Simulation summary

r²SCAN predicts that Nb5B2As (space group I4/mcm, #140) has a mean Bader basin volume (Nb) of 14.5 Å³, a mean Bader basin volume (B) of 11.3 Å³ and a mean Bader basin volume (As) of 19.1 Å³.

r²SCAN predicts that ZnNbF6 (space group P4_2nm, #102) (remark: the magnetic order is undecided) has a largest atomic moment of 0.47 μB, a magnetisation of 0.00 T and a lead of parallel spins over the best other order of 0.0 meV per magnetic atom.

r²SCAN predicts that Y3NiRu (space group Pmmn, #59) has a field gradient Vzz (Ni) of -2.89 ×10²¹ V/m², a field gradient's asymmetry (Ni) of 0.36, a quadrupole coupling size (Ni) of 11.3 MHz, a highest NQR line (Ni) of 5.79 MHz, a field gradient Vzz (Ru) of 6.21 ×10²¹ V/m² and a field gradient's asymmetry (Ru) of 0.47.

r2SCAN+rVV10 gives In6Al6SbAs11 (space group P222_1, #17) a formation energy of -0.4 eV/atom.

r²SCAN gives V2WMo2 (space group C2/m) a shear modulus of 95.1 GPa, a Young's modulus of 253 GPa, a Poisson ratio of 0.33, a density of 10.8 g/cm³, a hydrostatic bulk modulus of 251 GPa and a universal anisotropy index of 0.51.

r²SCAN predicts that Ce2NiCrS5 (space group Cmc21) has a magnetisation of 0.26 T and a spin polarisation at Fermi level of 100 %.

r²SCAN gives BaLi2GeS4 (space group I-42m, #121) a volume of 23 Å³/atom.

PBEsol gives ordered Zn0.5Cd0.5Se0.25Te0.75 (space group R3m, #160) (2 + 2 superlattice) an onset of strong absorption (10 per μm) of 2.188 eV, a reflectance at 589 nm of 31.11 %, a refractive index at 589 nm of 3.474, an extinction coefficient at 589 nm of 0.395, a refractive index at 193 nm of 1.436 and an extinction coefficient at 193 nm of 2.333.

r²SCAN predicts that Sr2Pd4GeAs3 (space group P-4m2, #115) has an interband ε2 (3 eV) of 4.1 and an interband ε2 (5 eV) of 6.4.

HSE06 with spin–orbit coupling gives holes in CuPt-ordered Ga2AsP (space group R3m) a highest power factor over relaxation time (with a coefficient of at least 100 microvolt per K, 300 K) of 6.1 ×10¹⁰ W/(m K² s) and a highest power factor over relaxation time (with a coefficient of at least 100 microvolt per K, 600 K) of 27 ×10¹⁰ W/(m K² s).

r2SCAN+U predicts that SrLaFeSnO6 (space group Pc, #7) has a field gradient Vzz (Sr) of -4.91 ×10²¹ V/m², a field gradient's asymmetry (Sr) of 0.47, a quadrupole coupling size (Sr) of 36.2 MHz, a highest NQR line (Sr) of 5.92 MHz, a field gradient Vzz (La) of -11.0 ×10²¹ V/m² and a field gradient's asymmetry (La) of 0.33.

r2SCAN+U+rVV10 gives NaTlCoCl4 (space group P2_1/m, #11) a magnetic moment of 0.0 μB/atom.

PBEsol predicts that LiO2I (space group C2/c, #15) has a density of 5.061 g/cm³, a mean distance to the nearest neighbour of 1.989 Å, a lattice constant a of 6.161 Å, a lattice constant b of 6.197 Å, a lattice constant c of 6.370 Å and a β of the conventional cell of 116.5 °.

r2SCAN+rVV10 predicts that P4/mmm K2PdCl4(100) on I-42d CuInSe2(101) has a work of separation of 0.181 J/m², a shortest distance across of 3.23 Å and an interface dipole of -0.836 eV.

r²SCAN gives PdAu3Bi4 (space group Pmm2, #25) a plasma frequency of 6.59 eV, a rms Fermi velocity of 9.21 ×10⁵ m/s, a resistivity times mean free path of 10.9 ×10⁻¹⁶ Ω m², a lowest plasma frequency of 5.10 eV, a highest plasma frequency of 7.39 eV and a resistivity times mean free path along best axis of 9.04 ×10⁻¹⁶ Ω m².

LDA predicts that CuSc2O (space group R3m, #160) has a density of states within about 0.2 eV of the Fermi level of 0.787 states/eV per atom and a mean Fermi velocity of 2.365 10⁵ m/s.

PBEsol gives ordered Mo0.5W1.5Ta (space group P-3m1, #164) a resistivity at 300 K of 4 μΩ cm.

r²SCAN gives Ti2CrPt9 (space group P4/mmm, #123) a bulk modulus of 248 GPa.

r2SCAN+rVV10 predicts that PdBi2 (space group I4/mmm) has a highest mode slope of 3.2 cm-1/GPa, a highest mode Gruneisen parameter of 1.90, a least Gruneisen parameter of modes from 50 cm-1 of 1.5 and a bulk modulus of 60 GPa.

r²SCAN gives Sc8Co2Ag (space group Imm2) a mean Bader basin volume (Sc) of 14.1 Å³, a mean Bader basin volume (Co) of 36.1 Å³ and a mean Bader basin volume (Ag) of 37.6 Å³.

r²SCAN predicts that ordered K0.75Rb0.25F (space group Cmmm, #65) has a density of 2.936 g/cm³, a mean distance to the nearest neighbour of 2.674 Å, a lattice constant a of 7.645 Å, a lattice constant b of 10.80 Å, a lattice constant c of 3.817 Å and a mean distance from the F site to its 6 nearest neighbours of 2.702 Å.

r2SCAN+rVV10 with HSE06 band edges gives R3m GeTe(11-20) on C2/m BaBiO3(111) a valence offset (film less substrate) of 0.550 eV and a conduction offset (film less substrate) of 0.667 eV.

the study of a defect (r2SCAN, along one configuration coordinate) predicts that Sn incorporated on the P sublattice in chalcopyrite ZnGeP2 has a width of the defect's emission band at half its height, at 300 K of 0.24 eV and a defect's Huang-Rhys factor of 6.3.

r2SCAN+rVV10 gives Pt(001) on In2O3(110) (bixbyite structure) a spacing of 2.04 Å.

r2SCAN with HSE06 band edges predicts that V on Ta's site in AgTaO3 (space group R-3c) (remark: further charges may be stable) has a unpaired electrons (charge +4) of 0.00, a unpaired electrons (charge +3) of 1, a unpaired electrons (charge +2) of 2, a unpaired electrons (charge 0) of 0.00, a unpaired electrons (charge -1) of 1 and a unpaired electrons (charge -2) of 2.

r2SCAN+rVV10 gives an YB6(110)/BaSrTi2O6(100) [perovskite (110)] junction a shortest distance across of 1.38 Å and an interface dipole of 1.33 eV.

r²SCAN predicts that Sc6Rh2Sn (space group Immm, #71) has an interband ε2 (0.5 eV) of 50, an interband ε2 (0.75 eV) of 45, an interband ε2 (1 eV) of 38, an interband ε2 (1.25 eV) of 31, an interband ε2 (1.5 eV) of 25 and an interband ε2 (2 eV) of 18.

r2SCAN with spin–orbit coupling gives Ba4MnSn3O12 (space group Im-3m, #229) an orbital moments (spins along a, Mn) of -0.021 μB.

evGW0@r2SCAN gives Li2TlGaSe4 (space group I-4) a theoretical band gap of 2.7 eV.

PBEsol predicts that CuSbTe2 (space group Amm2) has a volume of 24 Å³/atom.

r²SCAN predicts that Hf2AuZn2 (space group P4/mbm, #127) has a states at the Fermi level per eV per atom of its element (Hf 5d) of 0.92, a states at the Fermi level per eV per atom of its element (Au 5d) of 0.096 and a states at the Fermi level per eV per atom of its element (Zn 3d) of 0.022.

r2SCAN+U predicts that CaCuMn2Tc4O12 (space group Immm) has a bulk modulus of 215 GPa.